Computed values

crystal & space group & method & result \\
\hline
Nb$_5$Si$_2$P & I4/mcm & DFT (r2SCAN) & ε$_2$ at 0.5 eV excluding the intraband (Drude) term 89; ε$_2$ at 0.75 eV excluding the intraband (Drude) term 60; ε$_2$ at 1 eV excluding the intraband (Drude) term 37; ε$_2$ at 1.25 eV excluding the intraband (Drude) term 28; ε$_2$ at 1.5 eV excluding the intraband (Drude) term 20; ε$_2$ at 2 eV excluding the intraband (Drude) term 18 \\
Ta2NbMo & Fm-3m & DFT (r2SCAN) & ε$_2$ at 3 eV excluding the intraband (Drude) term 19; ε$_2$ at 5 eV excluding the intraband (Drude) term 20 \\